Calculated properties

SrCu₂As₂ (No. 139) / r2SCAN / cell volume V 190.1 Å³ / number of atoms in the cell 10
PtPd₂NiGe₄ (No. 6) / SOGGA / conventional cell volume 120.5 Å³ / number of atoms in the cell 8
Sr₂FeRuO₆ (No. 87) / r2SCAN / volume of the unit cell 240.6 Å³ / number of formula units Z 2 / volume per atom 12.03 Å³
Al₃PAs₂ (No. 71) / MACE-MPA-0 (machine-learned potential) / unit cell volume 211.2 Å³ / number of formula units Z 2 / volume per atom 17.60 Å³
PtPdCo₂Si₂Ge₂ (No. 6) / MACE-MPA-0 (machine-learned potential) / volume of the unit cell 112.7 Å³ / number of atoms in the cell 8 / volume per atom 14.09 Å³
Sr₄TiCoO₈ (No. 65) / MACE-MPA-0 (machine-learned potential) / volume of the conventional unit cell 381.3 Å³ / number of atoms in the cell 28
MoIr₃Si₅ (No. 156) / PBEsol / unit cell volume (Z = 1) 140.6 Å³
Hf₄Si₃Ge (No. 10) / PBEsol / unit cell volume 138.4 Å³ / number of formula units Z 1
Pb₂MgH₆ (No. 139) / PET-OMAD-S (machine-learned potential) / unit-cell volume 209.2 Å³ / number of atoms in the cell 18 / volume per atom 11.62 Å³
CaRu₂O₅ (No. 14) / r2SCAN / volume of the unit cell (64 atoms) 696.3 Å³
MgZnSi2As4 (I-4) / TM / cell volume (16 atoms) 354.6 Å³ / volume per atom 22.17 Å³
YIr₂B₂ (No. 70) / r2SCAN+SOC / unit cell volume 581.3 Å³ / number of atoms in the cell 40
In₄As₃P (No. 215) / GFN1-xTB (tight binding) / unit cell volume 221.4 Å³ / number of atoms in the cell 8
NbVMo2 (P4/mmm) / mBEEF / cell volume (Z = 1) 61.11 Å³
MgPdGa (No. 187) / HSE06 / unit-cell volume 49.53 Å³ / number of atoms in the cell 3
LaTiBiO6 (P312) / SevenNet-l3i5 (machine-learned potential) / volume of the conventional unit cell (Z = 1) 132.7 Å³